Calculated properties

Ba2RuRhSi2 [P-4m2], Ru-99 Moessbauer spectrometry / r2SCAN+rVV10 / isomer shift against Ru metal (Ru) -0.31 mm/s / quadrupole coupling (Ru) 0.41 mm/s / field gradient Vzz (Ru) 5.33 ×10²¹ V/m² / field gradient's asymmetry (Ru) 0.00
CsNi2Se3 [P-3m1] / r2SCAN+rVV10 / electron effective mass 0.64 electron masses
Nb3Mo2WC2N4 [Cm] / GGA-PBEsol / volume 10.4 Å³ per atom
Ca2PdPt2 [Immm] / r²SCAN / nearest neighbours (Pt–Pt) 2.62 Å / nearest neighbours (Pd–Pt) 2.66 Å / nearest neighbours (Ca–Pt) 2.93 Å